First-principles data

Ga3Co2Mn [P4/mmm]; r2SCAN, for the best-conducting or the mean polarisation (remark: above a zero of ε1 at 1.60 eV that is too damped to count); energy of the lowest-lying plasmon mode for the most conducting or the mean polarization 18.21 eV
Au8Mg6La3Ca3LiTe6 [P4/nmm], wavelength: 633, thickness: 10; r2SCAN, for the best-conducting or the mean polarisation (remark: above a zero of ε1 at 2.81 eV that is too damped to count); energy of the lowest-lying plasmon mode for the most conducting or the mean polarization 9.97 eV
Cr3Si-type Nb3Sb; r2SCAN, for the best-conducting or the mean polarisation (remark: above a zero of ε1 at 0.17 eV that is too damped to count); energy of the lowest-lying plasmon mode for the most conducting or the mean polarization 20.12 eV
Sr6CaBi2F10 [Cmmm]; r2SCAN, for the best-conducting or the mean polarisation; energy of the lowest-lying plasmon mode for the most conducting or the mean polarization 2.31 eV
GaMgLi2 [F-43m], wavelength: 633, thickness: 10; PBEsol, for the best-conducting or the mean polarisation; energy of the lowest-lying plasmon mode for the most conducting or the mean polarization 1.66 eV
Al5Ga [P6_3/mmc]; r2SCAN, for the best-conducting or the mean polarisation; energy of the lowest-lying plasmon mode for the most conducting or the mean polarization 15.38 eV
Ni4Nb4Si7 [I4/mmm]; r2SCAN, for the best-conducting or the mean polarisation (remark: above a zero of ε1 at 0.31 eV that is too damped to count); energy of the lowest-lying plasmon mode for the most conducting or the mean polarization 20.62 eV
Zr4CaP5 [R-3m]; r2SCAN, for the best-conducting or the mean polarisation (remark: above a zero of ε1 at 1.55 eV that is too damped to count); energy of the lowest-lying plasmon mode for the most conducting or the mean polarization 17.95 eV
MoVSr2O6 [P4/mmm]; r2SCAN, for the best-conducting or the mean polarisation; energy of the lowest-lying plasmon mode for the most conducting or the mean polarization 2.11 eV